Computed values

formula, symmetry, theory, volume of the conventional unit cell [Å³], number of formula units Z, volume per atom [Å³]
Sc₃Fe₂Au, No. 123, PET-OMat-S (machine-learned potential), 99.85, 1, 16.64